Calculated properties

| Formula | Symmetry | Method | Remark | Result |
|---|---|---|---|---|
| orthorhombic HfSnS3 | Cmc21 | r2SCAN+rVV10 | - | cell volume (20 atoms) 457.0 Å³; volume per atom 22.85 Å³ |
| monoclinic InGa2As2Sb | Cm | DFT (PBEsol) | doubtful: it relaxed to a cell whose proportions differ from the given one's by over 8% | volume of the unit cell (Z = 2) 315.8 Å³ |
| Sb2N4Se3S | Cm | rVV10 | - | unit-cell volume 506.4 Å³; number of formula units Z 2 |
| rhombohedral Na2NbBiO6 | R-3 | DFT (PBEsol) | - | unit cell volume (hexagonal axes) 374.5 Å³; number of atoms in the cell 30 |
| tetragonal TiNiSi2 | P4/nmm | HSE06 hybrid DFT | - | conventional cell volume (8 atoms) 104.9 Å³ |
| Sc4Ir2CuZn | R-3m | r2SCAN meta-GGA | - | conventional cell volume (hexagonal axes) 408.7 Å³; number of formula units Z 3; volume per atom 17.03 Å³ |
| orthorhombic Ca6Pd2SbAu3 | Immm | r2SCAN+D3(BJ) | - | conventional cell volume (Z = 2) 554.7 Å³ |
| hexagonal EuPd2Cu3 | P6/mmm | r2SCAN meta-GGA | - | conventional cell volume 98.10 Å³; number of formula units Z 1 |
| hunchunite (Au2Pb) | - | r2SCAN meta-GGA | - | unit cell volume (Z = 8) 521.1 Å³ |
| tetragonal HfGeSn2O8 | I-4m2 | DFT (PBEsol) | - | cell volume V 292.9 Å³; number of atoms in the cell 24 |
| Ag5Pd3 | P2/m | N12 | - | unit cell volume 129.0 Å³; number of atoms in the cell 8 |
| tetragonal Al2Te5 | I4/m | r2SCAN+rVV10 | - | unit cell volume 445.6 Å³; number of atoms in the cell 14 |
| monoclinic Ag2NiCl6 | C2/m | r2SCAN meta-GGA | - | cell volume V (18 atoms) 388.6 Å³; volume per atom 21.59 Å³ |
| RaPbTeO6 | P312 | r2SCAN meta-GGA | - | unit cell volume 155.8 Å³; number of formula units Z 1; volume per atom 17.31 Å³ |
| orthorhombic Mg2Zn3Te5 | Imm2 | PBEsol+U | - | unit cell volume 593.1 Å³; number of formula units Z 2 |
| orthorhombic ordered GaSb0.25P0.75 | Amm2 | r2SCAN+rVV10 | - | cell volume (16 atoms) 352.8 Å³ |
| MnGaH3 | Pm-3m | r2SCAN meta-GGA | - | volume of the unit cell (5 atoms) 47.50 Å³ |
| monoclinic Ce2AlVO6 | P21/c | r2SCAN+U | - | volume of the unit cell (Z = 2) 228.0 Å³ |
| monoclinic YBiO4 | C2/c | r2SCAN+rVV10 | - | cell volume 310.8 Å³; number of atoms in the cell 24 |
| tetragonal Sc3ZrAu2 | P4/mmm | MACE-MPA-0 (machine-learned potential) | - | volume of the unit cell (Z = 1) 125.6 Å³ |
| BaCaTi2O6 | P4/mmm | r2SCANh | - | unit cell volume 119.8 Å³; number of formula units Z 1 |
| monoclinic VTa2Nb2 | C2/m | r2SCAN meta-GGA | - | cell volume (10 atoms) 171.5 Å³ |
| monoclinic Tl3CrBr3Cl2 | C2/c | r2SCAN+U+rVV10 | - | conventional cell volume (Z = 4) 1042 Å³ |
| Zr2AlO | P63/mmc | r2SCAN meta-GGA | - | conventional cell volume (Z = 2) 128.0 Å³; volume per atom 16.00 Å³ |